Simulation summary

orthorhombic Bi2EuS4 (space group Pnma) was studied in r²SCAN, where its isochoric heat capacity (50 K) equals 70.7 J/(mol K), its isochoric heat capacity (100 K) equals 122.5 J/(mol K), its isochoric heat capacity (200 K) equals 157.5 J/(mol K), its isochoric heat capacity (298 K) equals 166.6 J/(mol K), its isochoric heat capacity (600 K) equals 172.2 J/(mol K) and its isochoric heat capacity (1000 K) equals 173.6 J/(mol K).
D022 Pt3V (space group I4/mmm) was studied in r²SCAN, where its isochoric heat capacity (50 K) equals 34.4 J/(mol K), its isochoric heat capacity (100 K) equals 70.8 J/(mol K), its isochoric heat capacity (200 K) equals 90.8 J/(mol K), its isochoric heat capacity (298 K) equals 95.6 J/(mol K), its isochoric heat capacity (600 K) equals 98.8 J/(mol K) and its isochoric heat capacity (1000 K) equals 99.2 J/(mol K).
hexagonal ordered Ba0.5Sr0.5As (space group P-62m) was studied in r2SCAN+rVV10, where its isochoric heat capacity (50 K) equals 23.6 J/(mol K), its isochoric heat capacity (100 K) equals 39.6 J/(mol K), its isochoric heat capacity (200 K) equals 46.8 J/(mol K), its isochoric heat capacity (298 K) equals 48.4 J/(mol K), its isochoric heat capacity (600 K) equals 49.6 J/(mol K) and its isochoric heat capacity (1000 K) equals 49.8 J/(mol K).
triclinic B2GaLi3O6 (space group P-1) was studied in r²SCAN, where its isochoric heat capacity (50 K) equals 19 J/(mol K), its isochoric heat capacity (100 K) equals 62 J/(mol K), its isochoric heat capacity (200 K) equals 138 J/(mol K), its isochoric heat capacity (298 K) equals 187 J/(mol K), its isochoric heat capacity (600 K) equals 254 J/(mol K) and its isochoric heat capacity (1000 K) equals 281 J/(mol K).
monoclinic Cs2PaSe6Y2 (space group C2/m) was studied in r2SCAN+rVV10, where its isochoric heat capacity (50 K) equals 126 J/(mol K), its isochoric heat capacity (100 K) equals 213 J/(mol K), its isochoric heat capacity (200 K) equals 256 J/(mol K), its isochoric heat capacity (298 K) equals 266 J/(mol K), its isochoric heat capacity (600 K) equals 272 J/(mol K) and its isochoric heat capacity (1000 K) equals 274 J/(mol K).
Within r2SCAN+rVV10, C12H10Cl2HgN2O4 (space group P-1) is found to have an isochoric heat capacity (50 K) of 96 J/(mol K), an isochoric heat capacity (100 K) of 170 J/(mol K), an isochoric heat capacity (200 K) of 254 J/(mol K), an isochoric heat capacity (298 K) of 329 J/(mol K), an isochoric heat capacity (600 K) of 508 J/(mol K) and an isochoric heat capacity (1000 K) of 626 J/(mol K).
Within r²SCAN, monoclinic O6OsSr2Y (space group P21/c) is found to have an isochoric heat capacity (50 K) of 40 J/(mol K), an isochoric heat capacity (100 K) of 99 J/(mol K), an isochoric heat capacity (200 K) of 169 J/(mol K), an isochoric heat capacity (298 K) of 202 J/(mol K), an isochoric heat capacity (600 K) of 235 J/(mol K) and an isochoric heat capacity (1000 K) of 244 J/(mol K).
Within r²SCAN, rhombohedral AgBS2 (space group R3c) is found to have an isochoric heat capacity (50 K) of 30.0 J/(mol K), an isochoric heat capacity (100 K) of 48.0 J/(mol K), an isochoric heat capacity (200 K) of 68.4 J/(mol K), an isochoric heat capacity (298 K) of 78.8 J/(mol K), an isochoric heat capacity (600 K) of 92.4 J/(mol K) and an isochoric heat capacity (1000 K) of 96.8 J/(mol K).
monoclinic AsBrCd3I2 (space group Pm) was studied in r2SCAN+rVV10, where its isochoric heat capacity (50 K) equals 102.2 J/(mol K), its isochoric heat capacity (100 K) equals 142.8 J/(mol K), its isochoric heat capacity (200 K) equals 164.5 J/(mol K), its isochoric heat capacity (298 K) equals 170.1 J/(mol K), its isochoric heat capacity (600 K) equals 173.6 J/(mol K) and its isochoric heat capacity (1000 K) equals 174.3 J/(mol K).
cubic RuTeZr (space group F-43m) was studied in r²SCAN, where its isochoric heat capacity (50 K) equals 17.7 J/(mol K), its isochoric heat capacity (100 K) equals 46.8 J/(mol K), its isochoric heat capacity (200 K) equals 66.0 J/(mol K), its isochoric heat capacity (298 K) equals 70.5 J/(mol K), its isochoric heat capacity (600 K) equals 73.8 J/(mol K) and its isochoric heat capacity (1000 K) equals 74.4 J/(mol K).
hexagonal BLa3O9W (space group P63) was studied in r²SCAN, where its isochoric heat capacity (50 K) equals 52 J/(mol K), its isochoric heat capacity (100 K) equals 122 J/(mol K), its isochoric heat capacity (200 K) equals 210 J/(mol K), its isochoric heat capacity (298 K) equals 259 J/(mol K), its isochoric heat capacity (600 K) equals 316 J/(mol K) and its isochoric heat capacity (1000 K) equals 336 J/(mol K).
orthorhombic CaNiSi2 (space group Cmcm) was studied in r²SCAN, where its isochoric heat capacity (50 K) equals 13.6 J/(mol K), its isochoric heat capacity (100 K) equals 45.2 J/(mol K), its isochoric heat capacity (200 K) equals 78.0 J/(mol K), its isochoric heat capacity (298 K) equals 88.8 J/(mol K), its isochoric heat capacity (600 K) equals 96.8 J/(mol K) and its isochoric heat capacity (1000 K) equals 98.8 J/(mol K).
orthorhombic lanthanum monoxide (LaO) (space group Fddd) was studied in r2SCAN+rVV10, where its isochoric heat capacity (50 K) equals 12.4 J/(mol K), its isochoric heat capacity (100 K) equals 25.4 J/(mol K), its isochoric heat capacity (200 K) equals 39.4 J/(mol K), its isochoric heat capacity (298 K) equals 44.4 J/(mol K), its isochoric heat capacity (600 K) equals 48.4 J/(mol K) and its isochoric heat capacity (1000 K) equals 49.4 J/(mol K).
Within r2SCAN+U, Y5Co2O12 (space group P1) is found to have an isochoric heat capacity (50 K) of 34 J/(mol K), an isochoric heat capacity (100 K) of 125 J/(mol K), an isochoric heat capacity (200 K) of 281 J/(mol K), an isochoric heat capacity (298 K) of 363 J/(mol K), an isochoric heat capacity (600 K) of 441 J/(mol K) and an isochoric heat capacity (1000 K) of 462 J/(mol K).
monoclinic AgF6KRb (space group Cm) was studied in r²SCAN, where its isochoric heat capacity (50 K) equals 67.5 J/(mol K), its isochoric heat capacity (100 K) equals 126.9 J/(mol K), its isochoric heat capacity (200 K) equals 179.1 J/(mol K), its isochoric heat capacity (298 K) equals 199.8 J/(mol K), its isochoric heat capacity (600 K) equals 216.9 J/(mol K) and its isochoric heat capacity (1000 K) equals 221.4 J/(mol K).
monoclinic FePSe (space group P21/c) was studied in r²SCAN, where its isochoric heat capacity (50 K) equals 5.7 J/(mol K), its isochoric heat capacity (100 K) equals 26.1 J/(mol K), its isochoric heat capacity (200 K) equals 54.3 J/(mol K), its isochoric heat capacity (298 K) equals 64.2 J/(mol K), its isochoric heat capacity (600 K) equals 72.0 J/(mol K) and its isochoric heat capacity (1000 K) equals 73.8 J/(mol K).
Within r²SCAN, B2 PdCu (space group Pm-3m) is found to have an isochoric heat capacity (50 K) of 15.4 J/(mol K), an isochoric heat capacity (100 K) of 33.4 J/(mol K), an isochoric heat capacity (200 K) of 44.6 J/(mol K), an isochoric heat capacity (298 K) of 47.4 J/(mol K), an isochoric heat capacity (600 K) of 49.2 J/(mol K) and an isochoric heat capacity (1000 K) of 49.6 J/(mol K).
Within r2SCAN+rVV10, orthorhombic AsBBa3S7 (space group Pnma) is found to have an isochoric heat capacity (50 K) of 102 J/(mol K), an isochoric heat capacity (100 K) of 176 J/(mol K), an isochoric heat capacity (200 K) of 238 J/(mol K), an isochoric heat capacity (298 K) of 263 J/(mol K), an isochoric heat capacity (600 K) of 288 J/(mol K) and an isochoric heat capacity (1000 K) of 295 J/(mol K).
rhombohedral AlSSi (space group R-3m) was studied in r2SCAN+rVV10, where its isochoric heat capacity (50 K) equals 9.6 J/(mol K), its isochoric heat capacity (100 K) equals 27.0 J/(mol K), its isochoric heat capacity (200 K) equals 51.3 J/(mol K), its isochoric heat capacity (298 K) equals 61.8 J/(mol K), its isochoric heat capacity (600 K) equals 71.1 J/(mol K) and its isochoric heat capacity (1000 K) equals 73.5 J/(mol K).
Within r2SCAN+rVV10, triclinic P2S6V (space group P1) is found to have an isochoric heat capacity (50 K) of 36.9 J/(mol K), an isochoric heat capacity (100 K) of 96.3 J/(mol K), an isochoric heat capacity (200 K) of 161.1 J/(mol K), an isochoric heat capacity (298 K) of 189.0 J/(mol K), an isochoric heat capacity (600 K) of 214.2 J/(mol K) and an isochoric heat capacity (1000 K) of 220.5 J/(mol K).
Within r²SCAN, monoclinic Al6B4Cu2O17 (space group Cm) is found to have an isochoric heat capacity (50 K) of 35 J/(mol K), an isochoric heat capacity (100 K) of 125 J/(mol K), an isochoric heat capacity (200 K) of 307 J/(mol K), an isochoric heat capacity (298 K) of 435 J/(mol K), an isochoric heat capacity (600 K) of 609 J/(mol K) and an isochoric heat capacity (1000 K) of 676 J/(mol K).
Within r²SCAN, Cu2CdSnS4 (space group Pmn21) is found to have an isochoric heat capacity (50 K) of 63.2 J/(mol K), an isochoric heat capacity (100 K) of 116.8 J/(mol K), an isochoric heat capacity (200 K) of 167.2 J/(mol K), an isochoric heat capacity (298 K) of 183.2 J/(mol K), an isochoric heat capacity (600 K) of 195.2 J/(mol K) and an isochoric heat capacity (1000 K) of 198.4 J/(mol K).
Within r²SCAN, AuCu3-type Pd3Y is found to have an isochoric heat capacity (50 K) of 39.2 J/(mol K), an isochoric heat capacity (100 K) of 75.6 J/(mol K), an isochoric heat capacity (200 K) of 92.8 J/(mol K), an isochoric heat capacity (298 K) of 96.4 J/(mol K), an isochoric heat capacity (600 K) of 98.8 J/(mol K) and an isochoric heat capacity (1000 K) of 99.6 J/(mol K).
cubic Ga3In2La3O12 (space group Ia-3d) was studied in r²SCAN, where its isochoric heat capacity (50 K) equals 62 J/(mol K), its isochoric heat capacity (100 K) equals 170 J/(mol K), its isochoric heat capacity (200 K) equals 322 J/(mol K), its isochoric heat capacity (298 K) equals 396 J/(mol K), its isochoric heat capacity (600 K) equals 468 J/(mol K) and its isochoric heat capacity (1000 K) equals 488 J/(mol K).
Within r²SCAN, B2 W0.5Mo0.5 (WMo) (space group Pm-3m) is found to have an isochoric heat capacity (50 K) of 9.8 J/(mol K), an isochoric heat capacity (100 K) of 29.0 J/(mol K), an isochoric heat capacity (200 K) of 43.0 J/(mol K), an isochoric heat capacity (298 K) of 46.6 J/(mol K), an isochoric heat capacity (600 K) of 49.0 J/(mol K) and an isochoric heat capacity (1000 K) of 49.6 J/(mol K).
Within r2SCAN+rVV10, tetragonal C10H6CaN4O4 (space group I41/amd) is found to have an isochoric heat capacity (50 K) of 62 J/(mol K), an isochoric heat capacity (100 K) of 123 J/(mol K), an isochoric heat capacity (200 K) of 200 J/(mol K), an isochoric heat capacity (298 K) of 268 J/(mol K), an isochoric heat capacity (600 K) of 420 J/(mol K) and an isochoric heat capacity (1000 K) of 512 J/(mol K).
orthorhombic AlNO2Zn2 (space group Cmc21) was studied in r²SCAN, where its isochoric heat capacity (50 K) equals 15.6 J/(mol K), its isochoric heat capacity (100 K) equals 42.6 J/(mol K), its isochoric heat capacity (200 K) equals 84.6 J/(mol K), its isochoric heat capacity (298 K) equals 109.2 J/(mol K), its isochoric heat capacity (600 K) equals 136.8 J/(mol K) and its isochoric heat capacity (1000 K) equals 144.6 J/(mol K).
hexagonal Ru3W (space group P63/mmc) was studied in r²SCAN, where its isochoric heat capacity (50 K) equals 23.2 J/(mol K), its isochoric heat capacity (100 K) equals 62.0 J/(mol K), its isochoric heat capacity (200 K) equals 87.6 J/(mol K), its isochoric heat capacity (298 K) equals 94.0 J/(mol K), its isochoric heat capacity (600 K) equals 98.4 J/(mol K) and its isochoric heat capacity (1000 K) equals 99.2 J/(mol K).
Within r2SCAN+rVV10, orthorhombic AgBaLaSSe2 (space group Cmcm) is found to have an isochoric heat capacity (50 K) of 66.6 J/(mol K), an isochoric heat capacity (100 K) of 112.8 J/(mol K), an isochoric heat capacity (200 K) of 138.0 J/(mol K), an isochoric heat capacity (298 K) of 144.0 J/(mol K), an isochoric heat capacity (600 K) of 148.2 J/(mol K) and an isochoric heat capacity (1000 K) of 149.4 J/(mol K).
normal spinel dimagnesium titanate (Mg2TiO4) (space group Fd-3m) was studied in r²SCAN, where its isochoric heat capacity (50 K) equals 5.6 J/(mol K), its isochoric heat capacity (100 K) equals 34.3 J/(mol K), its isochoric heat capacity (200 K) equals 93.1 J/(mol K), its isochoric heat capacity (298 K) equals 126.0 J/(mol K), its isochoric heat capacity (600 K) equals 159.6 J/(mol K) and its isochoric heat capacity (1000 K) equals 168.7 J/(mol K). As measured, it has a heat capacity of 129 J/(mol K) (298 K).
Mg3ZnO4 (space group P4/mmm) was studied in r²SCAN, where its isochoric heat capacity (50 K) equals 8.0 J/(mol K), its isochoric heat capacity (100 K) equals 43.2 J/(mol K), its isochoric heat capacity (200 K) equals 116.0 J/(mol K), its isochoric heat capacity (298 K) equals 152.8 J/(mol K), its isochoric heat capacity (600 K) equals 185.6 J/(mol K) and its isochoric heat capacity (1000 K) equals 194.4 J/(mol K).
Within r²SCAN, Ga-1212 Cu2EuGaO7Sr2 is found to have an isochoric heat capacity (50 K) of 51 J/(mol K), an isochoric heat capacity (100 K) of 133 J/(mol K), an isochoric heat capacity (200 K) of 228 J/(mol K), an isochoric heat capacity (298 K) of 269 J/(mol K), an isochoric heat capacity (600 K) of 308 J/(mol K) and an isochoric heat capacity (1000 K) of 318 J/(mol K).